Calculated properties

[a dielectric-dependent hybrid + spin-orbit coupling] β-Ga₂O₃/β-Al₀.₇₅In₀.₅Ga₀.₇₅O₃, (−201) orientation, at the in-plane lattice constant of β-Al₀.₇₅In₀.₅Ga₀.₇₅O₃ (remark: this method failed a lab check: barrier for holes): hole barrier from the first layer into the second = -0.195 eV
[r²SCAN+rVV10 with HSE06 band edges] film of Fm-3m NiSi₂(111) on P-4m2 InGaAs₂(100) [zincblende (110)] (remark: this method failed a lab check: a barrier's change between two metals on one substrate): electron barrier = -0.0574 eV, hole barrier = 0.616 eV
[r²SCAN+rVV10] NaSmTe2 in R-3m: elastic constant (C11) = 70.5 GPa, elastic constant (C12) = 18.8 GPa, elastic constant (C13) = 19.9 GPa, elastic constant (C33) = 46.3 GPa, elastic constant (C44) = 20.7 GPa, elastic constant (C14) = 6.5 GPa
[DFT (r2SCAN)] ZnPdLa₃ in C2/m: electrons per atom (filled shells, La 5d) = 2.4, band centre from the Fermi level (filled shells, La 5d) = -1.51 eV, electrons per atom (filled shells, La 4f) = 0.2, band centre from the Fermi level (filled shells, La 4f) = -1.35 eV, electrons per atom (filled shells, Pd 4d) = 9.2, band centre from the Fermi level (filled shells, Pd 4d) = -3.45 eV